Calculations on cubic Cu1 Mg1 Pt1 Sc1 (F-43m, cubic) with r2SCAN yield a mean density of states in a window of roughly ±0.2 eV centred on E_F of 0.538 states/eV per atom, a mean Fermi velocity ⟨v_F⟩ of 6.452 10⁵ m/s, a G_VRH of 42.48 GPa, a polycrystalline Young's modulus (Hill) of 113.4 GPa, an elastic stiffness constant C11 of 147.7 GPa and an elastic stiffness constant C12 of 98.12 GPa.
With LDA, we obtain for tetragonal Nb1 Ni1 Si1 (P4/nmm, tetragonal) a mean density of states in a window of roughly ±0.2 eV centred on E_F of 0.804 states/eV per atom.
With r²SCAN+SOC, we obtain for orthorhombic In1 La1 Sn1 Zn1 (Pmmm, orthorhombic) a mean density of states in a window of roughly ±0.2 eV centred on E_F of 0.447 states/eV per atom.
With PBEsol, we obtain for tetragonal P1 Sc5 Se4 (I4/m, tetragonal) (+0.8% uniaxial strain along [100]) a mean density of states in a window of roughly ±0.2 eV centred on E_F of 0.510 states/eV per atom, an elastic strain energy of 0.518 meV per atom and an axial stress under uniaxial loading (tensile positive) of 1.105 GPa.
With r²SCAN+rVV10, we obtain for ThCr2Si2-type SrCo2Si2 (I4/mmm, tetragonal) (+0.5% biaxial strain in the (001) plane) a mean density of states in a window of roughly ±0.2 eV centred on E_F of 0.365 states/eV per atom, an elastic strain energy of 0.577 meV per atom and an average in-plane stress (tensile positive) of 1.110 GPa.
Calculations on hexagonal Cu2 Rh1 (P-62m, hexagonal) with r2SCAN yield a mean density of states in a window of roughly ±0.2 eV centred on E_F of 0.737 states/eV per atom, a spin polarisation near the Fermi level of -25.30 % and a largest atomic spin magnetic moment of 0.524 Bohr magnetons.
With r2SCAN, we obtain for a film with its surfaces parallel to the (100) planes of As2 Cu2 Sr1 (about 11 Å thick (on the ordered crystal's own axes), with Ni for the outermost Cu) a mean density of states in a window of roughly ±0.2 eV centred on E_F of 0.469 states/eV per atom.
With PBEsol, we obtain for TiCo5Al4 (P4/mmm) a mean density of states in a window of roughly ±0.2 eV centred on E_F of 0.578 states/eV per atom, a spin polarisation near the Fermi level of 11.43 %, a G_VRH of 96.17 GPa, a polycrystalline Young's modulus (Hill) of 247.3 GPa, an elastic stiffness constant C11 of 260.7 GPa and an elastic stiffness constant C12 of 174.2 GPa.
Calculations on tetragonal Co1 Fe3 Mn1 Ni1 (P4mm, tetragonal) (-0.8% biaxial strain in the (001) plane) with PBEsol yield a mean density of states in a window of roughly ±0.2 eV centred on E_F of 1.341 states/eV per atom, a spin polarisation near the Fermi level of -26.32 %, a largest atomic spin magnetic moment of 2.701 Bohr magnetons, an elastic strain energy of 0.486 meV per atom and an average in-plane stress (tensile positive) of -0.655 GPa.
With PBEsol, we obtain for tetragonal Nb7 Sn1 (I4/mmm, tetragonal) (+1.2% biaxial strain in the (110) plane) a mean density of states in a window of roughly ±0.2 eV centred on E_F of 1.186 states/eV per atom, an elastic strain energy of 3.375 meV per atom and an average in-plane stress (tensile positive) of 2.364 GPa.
Calculations on tetragonal Ca2 Ga1 In1 N2 (P4mm, tetragonal) (at 9 GPa) with PBEsol yield a mean density of states in a window of roughly ±0.2 eV centred on E_F of 0.135 states/eV per atom.
With PBEsol, we obtain for MgTi2C (P63/mmc) a mean density of states in a window of roughly ±0.2 eV centred on E_F of 0.763 states/eV per atom, a G_VRH of 36.04 GPa, a polycrystalline Young's modulus (Hill) of 96.73 GPa, an elastic stiffness constant C11 of 234.9 GPa, an elastic stiffness constant C12 of 74.72 GPa and an elastic stiffness constant C13 of 31.45 GPa.
Calculations on rhombohedral Co3 Fe2 Mn2 (R3m, rhombohedral) with PBEsol yield a mean density of states in a window of roughly ±0.2 eV centred on E_F of 1.274 states/eV per atom, a spin polarisation near the Fermi level of -15.30 % and a largest atomic spin magnetic moment of 2.172 Bohr magnetons.
Calculations on orthorhombic Mo1 Nb1 Pt1 Ru1 (Pmmm, orthorhombic) with LDA yield a mean density of states in a window of roughly ±0.2 eV centred on E_F of 0.759 states/eV per atom and a mean Fermi velocity ⟨v_F⟩ of 5.650 10⁵ m/s.
With WC, we obtain for SrTaO3 (I4/mcm) a mean density of states in a window of roughly ±0.2 eV centred on E_F of 0.245 states/eV per atom.
Calculations on CoNi2Se4 (C2/m) (+1% biaxial strain in the (010) plane, other dimensions held) with PBEsol yield a mean density of states in a window of roughly ±0.2 eV centred on E_F of 0.649 states/eV per atom, an elastic strain energy of 2.264 meV per atom and an average in-plane stress (tensile positive) of 2.373 GPa.
Calculations on rhombohedral Hf2 N2 Nb1 (R3m, rhombohedral) with TPSS yield a mean density of states in a window of roughly ±0.2 eV centred on E_F of 0.424 states/eV per atom.
With HLE17, we obtain for β-molybdenum monoboride (Cmcm, orthorhombic) (-1.6% biaxial strain in the (001) plane) a mean density of states in a window of roughly ±0.2 eV centred on E_F of 0.450 states/eV per atom and a mean Fermi velocity ⟨v_F⟩ of 5.603 10⁵ m/s.
With PBEsol, we obtain for monoclinic Ge1 Si3 Ti1 W1 (C2, monoclinic) a mean density of states in a window of roughly ±0.2 eV centred on E_F of 0.382 states/eV per atom, a G_VRH of 122.1 GPa, a polycrystalline Young's modulus (Hill) of 297.9 GPa, a polarization-averaged intraband plasma energy of 3.546 eV, an orientationally averaged ρλ figure of merit of 18.17 10⁻¹⁶ Ω m² and a VRH Poisson's ratio of 0.220.
Calculations on rhombohedral Ba1 Pt1 Sr1 Zn1 (R3m, rhombohedral) with PBEsol yield a mean density of states in a window of roughly ±0.2 eV centred on E_F of 0.671 states/eV per atom, a G_VRH of 8.84 GPa, a polycrystalline Young's modulus (Hill) of 23.54 GPa, an elastic stiffness constant C11 of 56.79 GPa, an elastic stiffness constant C12 of 32.58 GPa and an elastic stiffness constant C13 of 9.41 GPa.
With LAK, we obtain for InAu2Sb (R-3m) a mean density of states in a window of roughly ±0.2 eV centred on E_F of 0.430 states/eV per atom and a mean Fermi velocity ⟨v_F⟩ of 11.09 10⁵ m/s.
With SOGGA, we obtain for hexagonal Cu2 Y1 Zn3 (P6/mmm, hexagonal) a mean density of states in a window of roughly ±0.2 eV centred on E_F of 0.461 states/eV per atom.
Calculations on tetragonal Li1 Mg2 Sc2 (I4/mmm, tetragonal) (on the lattice of Mg2Sc2Cu) with LDA yield a mean density of states in a window of roughly ±0.2 eV centred on E_F of 1.119 states/eV per atom.
With r²SCAN+D3(BJ), we obtain for rhombohedral In3 P2 (R-3m, rhombohedral) (on the lattice of In3As2) a mean density of states in a window of roughly ±0.2 eV centred on E_F of 0.250 states/eV per atom.
With r²SCAN+D3(BJ), we obtain for merenskyite (palladium ditelluride) a mean density of states in a window of roughly ±0.2 eV centred on E_F of 0.455 states/eV per atom and a mean Fermi velocity ⟨v_F⟩ of 7.230 10⁵ m/s.
Calculations on hexagonal Au1 In2 Zn1 (P63/mmc, hexagonal) with HSE06 yield a mean density of states in a window of roughly ±0.2 eV centred on E_F of 0.309 states/eV per atom.
With r2SCAN, we obtain for Co5Al4Sn (P4/mmm) a mean density of states in a window of roughly ±0.2 eV centred on E_F of 0.417 states/eV per atom.
With r2SCAN, we obtain for the (10-10) surface of C14 CeOs2 (P63/mmc, hexagonal) (4.6 Å film) a mean density of states in a window of roughly ±0.2 eV centred on E_F of 2.349 states/eV per atom.
Calculations on monoclinic Au6 Bi1 In2 (C2/m, monoclinic) with LDA yield a mean density of states in a window of roughly ±0.2 eV centred on E_F of 0.352 states/eV per atom.
With WC, we obtain for monoclinic Ir2 Ta1 Zr1 (Pm, monoclinic) a mean density of states in a window of roughly ±0.2 eV centred on E_F of 0.609 states/eV per atom and a mean Fermi velocity ⟨v_F⟩ of 3.889 10⁵ m/s.
With BEEF-vdW, we obtain for Ag2Cu3 (I4/mmm) a mean density of states in a window of roughly ±0.2 eV centred on E_F of 0.296 states/eV per atom.